Within GGA-PBE, cubic Sr2OsGeO6 (space group Fm-3m, No. 225) is found to have a cell volume (Z = 4) of 483.7 Å³.

SiTe2 (space group Ibam) was studied in PBE+D3(BJ), where its unit cell volume equals 383.0 Å³ and its number of atoms in the cell equals 12.

Within PBE+U, monoclinic NaMnTi3O8 (space group Cm, No. 8) is found to have a volume of the unit cell (26 atoms) of 300.8 Å³ and a volume per atom of 11.57 Å³.

RbCa2InI6 (space group Pmn21) was studied in r2SCAN+rVV10, where its unit cell volume equals 812.8 Å³ and its number of atoms in the cell equals 20.

L12 NiPt3 (space group Pm-3m, No. 221) was studied in EAM (force field), where its cell volume V equals 55.49 Å³, its number of atoms in the cell equals 4 and its volume per atom equals 13.87 Å³.

monoclinic Y4Ni4Ga (space group C2/m, No. 12) was studied in MACE-MPA-0 (machine-learned potential), where its unit cell volume equals 353.3 Å³ and its number of atoms in the cell equals 18.

Within MACE-MPA-0 (machine-learned potential), tetragonal Sn5S2SeTe2 (space group I4mm, No. 107) is found to have a cell volume (20 atoms) of 588.3 Å³.

Within r²SCAN, fcc Ca (space group Fm-3m, No. 225) is found to have a cell volume (4 atoms) of 172.6 Å³ and a volume per atom of 43.15 Å³.

Within r²SCAN, SC16 GaAs (space group Pa-3, No. 205) is found to have a unit cell volume of 337.3 Å³, a number of formula units Z of 8 and a volume per atom of 21.08 Å³.

chalcopyrite CuAlTe2 was studied in GGA-PBE, where its unit cell volume equals 449.1 Å³, its number of atoms in the cell equals 16 and its volume per atom equals 28.07 Å³.

orthorhombic Ti5Nb4 (space group Fmmm, No. 69) was studied in GGA-PBEsol, where its volume of the unit cell (Z = 4) equals 608.0 Å³.

cubic Ti4Ni5Ag3Al4 (space group P-43m, No. 215) was studied in r2SCAN+rVV10, where its cell volume (Z = 1) equals 221.8 Å³ and its volume per atom equals 13.86 Å³.